We ran r2SCAN+rVV10 on WC-type VN (space group P-6m2) (partner: Zn(0001)) and found that its work of adhesion to Zn(0001) by r2SCAN+rVV10 is 2.08 J/m², its wetting ratio with Zn(0001) by r2SCAN+rVV10 is 1.75 and its energy of the interface with Zn(0001) by r2SCAN+rVV10 is 2.50 J/m².